DFT results

compound  symmetry  theory  remark  net moment [μB/formula unit]
LiFeSn2O6  R3  Hartree-Fock  not the ground state  5.0
Ga$_{2}$InTe$_{3}$  C2/m  r2SCANh  -  0.00
In$_{3}$Y$_{9}$N$_{2}$  P$\bar{3}$m1  r2SCAN  -  1.88
Sn$_{2}$CoLa  Cmcm  PBEsol  -  0.00
Ti$_{3}$O$_{5}$F  P4/mmm  PBEsol  -  0.00
Cu$_{9}$Mn$_{3}$Sc$_{2}$As$_{7}$  P$\bar{6}$  r2SCAN  the magnetic order is undecided  0.00
In$_{5}$Ba  P6/mmm  r2SCAN  -  0.00
fluorite-type PtAl2  Fm-3m  r2SCAN  -  0.00
Ni5Pt7  Cmmm  r2SCAN  -  7.07
AlGa$_{2}$Mn$_{5}$  P4/mmm  r2SCAN  -  0.00
WCaO$_{4}$  I4$_{1}$/amd  r2SCAN  -  0.00
KCaAs  P4/nmm  HSE06  -  0.00
Rh$_{5}$CrV$_{2}$  Amm2  r2SCAN+rVV10  not the ground state  2.56
MgCs$_{4}$Cl$_{6}$  R$\bar{3}$c  r2SCAN+rVV10  -  0.00
In$_{2}$Ag$_{5}$O$_{6}$  P$\bar{3}$1m  r2SCAN  -  0.00
CdLi$_{2}$Te$_{2}$  P3m1  r2SCAN+rVV10  -  0.00
Mg2Be8C5  I4/mmm  r2SCAN  -  0.00
Ga$_{3}$Rh$_{2}$Fe$_{3}$  R3m  r2SCAN  the magnetic order is undecided  0.00
Mn$_{2}$CsPSe  I4mm  r2SCAN+rVV10  -  0.00
EuCu4Sn2  I4/mcm  PBEsol  another spin order may be lower  6.93
Sc4Ag3Ga  Im-3m  r2SCAN  -  0.00
monoclinic Mo$_{9}$O$_{26}$  P2/c  r2SCAN+U  -  0.00
LiSbSe2  Cm  r2SCAN  -  0.00
TaScSr$_{2}$O$_{6}$  I4/m  r2SCAN  -  0.00
Sn$_{3}$BaS$_{4}$  R3m  r2SCAN+rVV10  -  0.00
V$_{2}$Se$_{3}$  P$\bar{3}$1c  HSE06  another spin order may be lower  4.0
Ga$_{2}$Ca$_{3}$N$_{4}$  C2/c  r2SCAN  -  0.00
Ni$_{4}$Co$_{3}$B$_{3}$  P6$_{3}$mc  r2SCAN  -  4.07
FeNbZr  Amm2  r2SCAN  -  0.00
LaCo2Ni3  Pmma  r2SCAN  -  4.25
Ca16Al24Cr3WO64  I-4  r2SCAN  -  0.00
NiCdO$_{2}$  R$\bar{3}$m  LDA (VWN)  other calculations of this phase find no net moment  1.94